Formula  Symmetry  Functional  Result
Sb2Ga2SSe5  P-3m1  rev-vdW-DF2  cell volume V (10 atoms) 240.1 Å³
Ir2Lu  P6_3/mmc  DFT-PBE  unit cell volume 211.3 Å³; number of atoms in the cell 12